formula; symmetry; case; method; remark; result; lab value
calcium ruthenium antimonide (Ca6RuSb2); P-62m; -; r²SCAN+rVV10; -; "energy above hull 79 meV/atom; cohesive energy 3.47 eV/atom; states at Fermi level 0.33 per eV per atom; unenhanced Sommerfeld coefficient 7.02 mJ/(mol K²); density 3.76 g/cm³; formation energy with spin-orbit coupling -0.631 eV/atom"; -
V4MoMn intermetallic; P-3m1; -; r2SCAN; -; "energy above hull 30 meV/atom; cohesive energy 4.69 eV/atom; states at Fermi level 0.60 per eV per atom; unenhanced Sommerfeld coefficient 8.46 mJ/(mol K²); density 7.23 g/cm³"; -
Ba2Au6ZnAl intermetallic; R-3m; -; r2SCAN; -; "energy above hull 53 meV/atom; cohesive energy 3.58 eV/atom; states at Fermi level 0.40 per eV per atom; unenhanced Sommerfeld coefficient 9.4 mJ/(mol K²); density 10.57 g/cm³; formation energy with spin-orbit coupling -0.610 eV/atom"; -
MgAgIn intermetallic; P-62m; -; r2SCAN; -; "energy above hull 35 meV/atom; cohesive energy 2.45 eV/atom; states at Fermi level 0.29 per eV per atom; unenhanced Sommerfeld coefficient 2.04 mJ/(mol K²); density 6.73 g/cm³"; -
AlPtPd2 intermetallic; C2/m; -; PBEsol+DMFT; -; electronic heat capacity coefficient γ 6.464 mJ/(mol K²); -
Ba2Ga2Al3 intermetallic; C2/m; -; r2SCAN; -; "energy above hull 77 meV/atom; cohesive energy 3.28 eV/atom; states at Fermi level 0.40 per eV per atom; unenhanced Sommerfeld coefficient 6.58 mJ/(mol K²); density 4.20 g/cm³"; -
half-Heusler TaIrGe; -; -; PET-OMAD-S (machine-learned potential); -; "lowest optical phonon at the zone centre (negative if imaginary) 176.2 cm⁻¹; mean linear thermal expansion coefficient at 300 K 4.252 10⁻⁶/K; mean Grüneisen parameter at 300 K 1.232; heat capacity at constant pressure at 300 K 71.43 J/(mol K); entropy at 298.15 K 103.59 J/(mol K)"; -
Ca3Si2O7; P21/c; -; r2SCAN; -; "vibrational entropy (50 K) 10 J/(mol K); vibrational entropy (100 K) 47 J/(mol K); vibrational entropy (200 K) 134 J/(mol K); vibrational entropy (298 K) 210 J/(mol K); vibrational entropy (600 K) 379 J/(mol K); vibrational entropy (1000 K) 522 J/(mol K)"; standard entropy = 50.38 cal/(mol K) (rankinite, 298 K)
Y2CF; P2/m; -; r2SCAN; -; "energy above hull 56 meV/atom; cohesive energy 5.97 eV/atom; states at Fermi level 0.12 per eV per atom; unenhanced Sommerfeld coefficient 1.16 mJ/(mol K²); density 4.80 g/cm³"; -
Ni2Cu intermetallic; P-3m1; -1.5% equibiaxial strain in (0001); PBEsol+DMFT; -; electronic heat capacity coefficient γ 37.11 mJ/(mol K²); -
copper(III) oxide (Cu2O3); Cmmm; -; r2SCAN; -; "vibrational entropy (50 K) 5.0 J/(mol K); vibrational entropy (100 K) 20.5 J/(mol K); vibrational entropy (200 K) 58.0 J/(mol K); vibrational entropy (298 K) 92.0 J/(mol K); vibrational entropy (600 K) 167.0 J/(mol K); vibrational entropy (1000 K) 227.5 J/(mol K)"; -
Sc6Mg2CS; Fm-3m; -; r2SCAN; -; "energy above hull 2 meV/atom; cohesive energy 4.46 eV/atom; states at Fermi level 0.71 per eV per atom; unenhanced Sommerfeld coefficient 16.7 mJ/(mol K²); density 2.81 g/cm³"; -
vanadium aluminum carbide (V3Al2C); P4132; -; r2SCAN; -; "cohesive energy 5.27 eV/atom; states at Fermi level 0.52 per eV per atom; unenhanced Sommerfeld coefficient 7.32 mJ/(mol K²); density 4.97 g/cm³"; -
a-Hf0.69Nb0.25Bi0.06O2.1; -; -; r²SCAN+rVV10; a learned potential made the glass; "vibrational entropy at 300 K 2.45 k_B per atom; zero-point energy 68.0 meV/atom"; -
Sc5Pt3 intermetallic; P63/mcm; -; r2SCAN; -; "energy above hull 29 meV/atom; cohesive energy 5.73 eV/atom; states at Fermi level 0.91 per eV per atom; unenhanced Sommerfeld coefficient 17.20 mJ/(mol K²); density 8.67 g/cm³; formation energy with spin-orbit coupling -1.081 eV/atom"; -
cesium sodium telluride (CsNaTe); P4/nmm; -; r²SCAN+rVV10; -; "isochoric heat capacity (50 K) 45.0 J/(mol K); isochoric heat capacity (100 K) 63.3 J/(mol K); isochoric heat capacity (200 K) 71.4 J/(mol K); isochoric heat capacity (298 K) 73.2 J/(mol K); isochoric heat capacity (600 K) 74.4 J/(mol K); isochoric heat capacity (1000 K) 74.7 J/(mol K)"; -
Sr2RhZrO6; Fm-3m; -; r2SCAN; -; "energy above hull 9 meV/atom; cohesive energy 5.90 eV/atom; states at Fermi level 0.32 per eV per atom; unenhanced Sommerfeld coefficient 7.6 mJ/(mol K²); density 5.94 g/cm³"; -
Ca6Fe2Sn7 intermetallic; C2/m; -; r2SCAN; -; "energy above hull 98 meV/atom; cohesive energy 3.49 eV/atom; states at Fermi level 0.31 per eV per atom; unenhanced Sommerfeld coefficient 10.8 mJ/(mol K²); density 4.83 g/cm³; formation energy with spin-orbit coupling -0.513 eV/atom"; -
KV2S3; Cmcm; -; r2SCAN; -; "energy above hull 50 meV/atom; cohesive energy 4.48 eV/atom; states at Fermi level 0.05 per eV per atom; unenhanced Sommerfeld coefficient 0.66 mJ/(mol K²); density 3.07 g/cm³"; -
lanthanum ruthenium antimonide (LaRuSb3); Pbcm; -; r²SCAN+rVV10; -; "energy above hull 70 meV/atom; cohesive energy 4.58 eV/atom; states at Fermi level 0.50 per eV per atom; unenhanced Sommerfeld coefficient 5.85 mJ/(mol K²); density 8.09 g/cm³; formation energy with spin-orbit coupling -0.715 eV/atom"; -
Cu2PdSi; Cmcm; -; r2SCAN; -; "energy above hull 74 meV/atom; cohesive energy 4.37 eV/atom; states at Fermi level 0.26 per eV per atom; unenhanced Sommerfeld coefficient 2.40 mJ/(mol K²); density 8.53 g/cm³"; -
thallium silver telluride (Tl7Ag36Te22); Fm-3m; -; r²SCAN+rVV10; -; "energy above hull 6 meV/atom; cohesive energy 3.00 eV/atom; states at Fermi level 0.24 per eV per atom; unenhanced Sommerfeld coefficient 37.0 mJ/(mol K²); density 8.38 g/cm³; formation energy with spin-orbit coupling -0.121 eV/atom"; -
RhBO3; R-3c; -; first-order quasi-harmonic phonons in HSE06 (with r²SCAN's k-mesh correction); -; "mean linear thermal expansion at 300 K by HSE06 3.9 10⁻⁶/K; mean linear thermal expansion from 300 to 1000 K by HSE06 5.4 10⁻⁶/K; mean Grüneisen parameter at 300 K by HSE06 0.96; thermal pressure coefficient at 300 K by HSE06 2.59 MPa/K; Reuss bulk modulus at 300 K by HSE06 220.3 GPa; heat capacity at constant pressure at 300 K by HSE06 72.5 J/(mol K)"; -
Nb6CS2; P21/c; -; r2SCAN; -; "energy above hull 111 meV/atom; cohesive energy 6.41 eV/atom; states at Fermi level 0.47 per eV per atom; unenhanced Sommerfeld coefficient 10.08 mJ/(mol K²); density 7.63 g/cm³"; -
TaNb2Al intermetallic; P4/mmm; (1 1 0) surface, 11.9 Å thick; PBEsol+DMFT; -; electronic heat capacity coefficient γ 9.360 mJ/(mol K²); -
magnesium cobalt germanide (Mg2CoGe2); C2/m; -; r2SCAN; -; "energy above hull 68 meV/atom; cohesive energy 3.37 eV/atom; states at Fermi level 0.35 per eV per atom; unenhanced Sommerfeld coefficient 4.10 mJ/(mol K²); density 5.02 g/cm³"; -
Mo4Cr3WMn4In4; P-43m; -; PBEsol+DMFT; -; electronic heat capacity coefficient γ 168.0 mJ/(mol K²); -
9R-silicon (Si); -; -; PBEsol, quasi-harmonic to first order, at constant pressure, with the electrons' part, if any; -; heat capacity at constant pressure at 300 K by PBEsol 20.1 J/(mol K); Si (diamond cubic, Fd-3m): heat capacity = 19 J/(mol K) (298 K)
NbSn2 intermetallic; I4/mmm; -; PBEsol+DMFT; -; electronic heat capacity coefficient γ 2.940 mJ/(mol K²); -
Co3Pd intermetallic; I4/mmm; -; r2SCAN; -; "energy above hull 65 meV/atom; cohesive energy 4.51 eV/atom; states at Fermi level 0.62 per eV per atom; unenhanced Sommerfeld coefficient 5.84 mJ/(mol K²); density 9.78 g/cm³"; -
gamma-pentaniobium trisilicide (Nb5Si3); -; -; r2SCAN; -; "energy above hull 107 meV/atom; cohesive energy 6.40 eV/atom; states at Fermi level 0.51 per eV per atom; unenhanced Sommerfeld coefficient 9.68 mJ/(mol K²); density 7.02 g/cm³"; density = 7.05 g/cm³ (hexagonal, stabilized by carbon, nitrogen and boron)
calcium indium aluminum sulfide (CaInAlS4); Cmcm; -; r2SCAN; -; "vibrational entropy (50 K) 23.1 J/(mol K); vibrational entropy (100 K) 67.2 J/(mol K); vibrational entropy (200 K) 146.3 J/(mol K); vibrational entropy (298 K) 205.1 J/(mol K); vibrational entropy (600 K) 319.2 J/(mol K); vibrational entropy (1000 K) 406.7 J/(mol K)"; -